DFT results

With r²SCAN, we obtain for a nearest-neighbor Sr_Hf–F_O pair in ferroelectric orthorhombic hafnium(IV) oxide a binding energy (positive if they attract) (F_O(+1) + Sr_Hf(-2) → F_O–Sr_Hf(-1)) of 0.84 eV and a binding energy (positive if they attract) (F_O(-1) + Sr_Hf(-2) → F_O–Sr_Hf(-3)) of 0.39 eV.
With r2SCAN+U+rVV10, we obtain for 1T-vanadous chloride a Curie Weiss temperature of -221 K. In experiments on it, the Curie-Weiss temperature is -437 K (CdI2 type, from high-temperature susceptibility, magnetic susceptibility).